Calculated properties

formula & symmetry & method & electronic specific heat coefficient Cel/T [mJ/(mol K²)] \\
\hline
SrPd3Ag2 & P6/mmm & PBEsol+DMFT & 3.840 \\
NiIrScGe2 & No. 119 & PBEsol+DMFT & 9.835 \\